Computed values

VLaSrO4 in Fmm2 by HSE06 (remark: doubtful: it includes the strain energy of another functional's geometry) → ΔH_f -3.12 eV per atom
CaAu2O4 in I41/a by r2SCAN+SOC → intrinsic a-axis conductivity per unit relaxation time (σ_a/τ) at T = 900 K 7.1e-05 ×10¹⁸ per Ω m s, undoped electrical conductivity over relaxation time along the c axis at 900 K 5.4e-05 ×10¹⁸ per Ω m s
Zn3Mg2S2Te3 in R3m by HSE06 → calculated band gap E_g 1.60 eV
Li2FeO2 in C2/m by r2SCAN+U → electron band mass 0.76 m_e
Zr5Sb3S in P63/mcm, isolated Mn impurity by r2SCAN (remark: it replaces Zr) → ΔH_sol at saturation 0.55 eV, volume change of the host lattice -3.6 Å³ per solute atom, solute magnetic moment 4.0 μ_B
Sn2Be2As3P in C2 by r2SCAN → ΔH_f -0.26 eV per atom
Rb2PtBr2Cl4 in I4/mmm by r2SCAN+rVV10 shifted to the HSE06 gap → calculated blueshift of the absorption onset from the bandgap 0.74 eV, direct absorption edge (α = 10 μm⁻¹) 3.47 eV, direct contribution to the absorption coefficient at 589 nm 0.00 per μm, maximum theoretical PV efficiency for a 0.5-micrometer-thick absorber (direct absorption only) 2.8 %
CoV2O10P2 in P21/c by HSE06 → calculated smallest direct gap 3.40 eV